Calculated properties

compound	space group	case	theory	result
CuAu-ordered Ga₀.₅Al₀.₅N	-	H interstitial (Hᵢ)	r²SCAN with HSE06 band edges	charge-state transition level (+/-) referenced to the VBM 2.89 eV; charge-state transition level (+/-) under the CBM 1.28 eV
Pr2O2Te	I4/mmm	at 600 K	DFT-r2SCAN	κ-weighted median phonon group velocity for transport along the most conductive direction 1.9 km s⁻¹; median lifetime of heat-carrying phonons along the direction of highest thermal conductivity 3.1 ps
HgTiCl₃	P-1	-	r²SCAN+U+rVV10	formation energy from the elements -1.43 eV atom⁻¹
MgPtPd₂	P4/mmm	-1% isotropic strain within the (001) plane	DFT-r2SCAN	lowest optical-branch frequency at the BZ center (negative for an imaginary mode) 125.3 cm-1